ScAl4P3Se3 (space group Pmm2, no. 25) | r2SCAN | mass density: 3.057 g/cc | mean nearest-neighbour distance: 2.384 Å | a-axis lattice constant: 3.900 Å | b: 11.83 Å | lattice constant c: 5.682 Å | avg. NN distance at the Sc site (4 neighbors): 2.556 Å
amorphous Hf56Zr19Ta16Al9 oxide | r²SCAN+rVV10 (remark: a learned potential made the glass) | ρ: 7.995 g/cc | Young's modulus: 138.169 GPa | average cation coordination: 6.175 | average bond length d_avg: 2.072 Å | formation energy: -3.553 eV/atom
amorphous Ge19Sb18Te51Se12 | r²SCAN+rVV10 (remark: a learned potential made the glass) | ρ: 5.500 g/cc | Young's modulus: 20.448 GPa | mean number of nearest neighbours: 2.680 | average bond length d_avg: 2.727 Å | formation energy: -0.011 eV/atom
LiTa2Co2CuAl2 (space group R3m) | r2SCAN | mass density: 9.61 g/cc | energy of cohesion: 5.02 eV/atom
Sc3HfZr2Ru3Ir3 (space group Imm2, no. 44) | r2SCAN | mass density: 11.26 g/cc | mean nearest-neighbour distance: 2.791 Å | a-axis lattice constant: 4.577 Å | b: 13.72 Å | lattice constant c: 6.460 Å | average distance from Zr to its 8 nearest neighbors: 2.804 Å
Tb6PtBr10 (space group P-1, no. 2) | r²SCAN+rVV10 | mass density: 6.11 g/cc | formation energy ΔE_cp relative to the most competing phases: -15 meV/atom
amorphous Fe57B25Hf18 | r2SCAN (remark: a learned potential made the glass) | ρ: 9.41 g/cc
Fr2NaTlF6 (space group Fm-3m, no. 225) | HSE06 | mass density: 6.741 g/cc | mean nearest-neighbour distance: 2.417 Å | a-axis lattice constant: 9.189 Å | avg. NN distance at the Tl site (6 neighbors): 2.178 Å
Mg6Ge2Si (space group Immm) | r²SCAN+rVV10 | mass density: 2.78 g/cc | formation energy ΔE_cp relative to the most competing phases: 0 meV/atom | energy of cohesion: 2.95 eV/atom
Ga (elemental gallium) (space group Immm, no. 71) | r2SCAN | mass density: 5.71 g/cc | energy of cohesion: 2.80 eV/atom | density of states at the Fermi level: 0.284 per eV per atom; vs expt.: Ga (Cmce): density 5905 kg/m³ (298 K), cohesive energy 2.82 eV per atom (heat of atomization)
KNaTl2V2O7 (space group P3, no. 143) | r2SCAN | mass density: 5.26 g/cc | energy of cohesion: 4.86 eV/atom
Zn(NO3)2·2H2O (space group P2_1/c, no. 14) | r²SCAN+D4 | mass density: 2.66 g/cc | formation energy ΔE_cp relative to the most competing phases: -3 meV/atom
amorphous Si27Ge18Te50Se5 | r²SCAN+rVV10 (remark: a learned potential made the glass) | ρ: 4.499 g/cc | Young's modulus: 22.573 GPa | mean number of nearest neighbours: 2.907 | average bond length d_avg: 2.545 Å | formation energy: 0.016 eV/atom
Ca4GaNbO8 (space group P21/c) | r2SCAN | mass density: 4.00 g/cc
Sc2Ge2Te5 (space group C2/m, no. 12) | r²SCAN+rVV10 | mass density: 5.57 g/cc | formation energy ΔE_cp relative to the most competing phases: 50 meV/atom | energy of cohesion: 4.01 eV/atom
amorphous Ti–Pb–O (23.4 at.% Ti, 14.9 at.% Pb and 61.7 at.% O) | r²SCAN+rVV10 (remark: a learned potential made the glass) | ρ: 6.03 g/cc